DFT results

| crystal | symmetry | method | hull distance [meV atom⁻¹] | atomisation energy per atom [eV per atom] | density of states at the Fermi energy [per eV per atom] | bare linear specific-heat coefficient γb [mJ/(mol K²)] | D_calc [g/cm^3] |
|---|---|---|---|---|---|---|---|
| rhombohedral In2Ag2Mg2Ba | R-3m | r2SCAN | 94 | 2.59 | 0.35 | 5.81 | 5.73 |